formula & space group & case & theory & remark & result \\
\hline
BaCa$_3$Pd & Pm$\bar{3}$m & $\mathrm{Cd_{Pd}}$, 1/8 substitution & DFT-HSE06 & - & density of states within about 0.4 eV of the Fermi energy 0.767 states/eV per atom \\
FeAl$_6$ & Cmcm & $\mathrm{Sc_{Al}}$ (site 2 of 3), 1/24 substitution & r²SCAN+SOC & - & density of states within about 0.4 eV of the Fermi energy 0.316 states/eV per atom \\
BaSr$_2$ZrAl$_2$O$_9$ & P$\bar{3}$m1 & -0.5% isotropic strain within the (0001) plane & DFT-PBEsol & - & density of states within about 0.4 eV of the Fermi energy 0.630 states/eV per atom; strain energy 0.557 meV atom⁻¹; half-trace of the in-plane stress tensor (compression negative) -1.461 GPa \\
Mg5MnPt6 & Immm & - & v2-sregTM & not the ground state & density of states within about 0.4 eV of the Fermi energy 0.254 states/eV per atom; spin polarisation in the vicinity of the Fermi level -6.92 %; maximum local spin moment 3.907 μ_B \\
MgScNb$_2$N$_4$ & P2/m & $\mathrm{O_{N}}$ (next to 2 Mg, 3 Nb and 1 Sc), 1/16 substitution & DFT-r2SCAN & doubtful: the cells may differ in a second way, such as a distortion that only some of them made, so their differences needn't come from the stated change & density of states within about 0.4 eV of the Fermi energy 0.211 states/eV per atom \\
Mg$_2$Rh & Cmcm & $\mathrm{V_{Mg}}^{0}$ (12-fold site), calculated in a cell of 36 atoms & MS-PBEl & - & density of states within about 0.4 eV of the Fermi energy 0.320 states/eV per atom \\
Ti$_7$CoCu$_8$ & Pmm2 & uniaxial [001] strain of +3% & WC & - & density of states within about 0.4 eV of the Fermi energy 0.676 states/eV per atom \\
CrB-type SrGe & Cmcm & - & DFT-r2SCAN & - & density of states within about 0.4 eV of the Fermi energy 0.335 states/eV per atom \\